DFT results

We ran r2SCAN on trigonal BaSr2As2 (P-3m1) and found that its r2SCAN band gap without spin-orbit coupling is 1.74 eV.
We ran r2SCAN+rVV10 on Föppl-structure lithium peroxide and found that its modulus of rigidity is 60 GPa and its tensile modulus is 146 GPa.